Computed values

TiGeSi2O8 (space group P3m1); MACE-MPA-0 (machine-learned potential); unit-cell volume (Z = 1): 239.0 Å³
Sc3Ir4Zn (space group R-3m); r2SCAN; unit-cell volume (hexagonal axes): 378.2 Å³; number of formula units Z: 3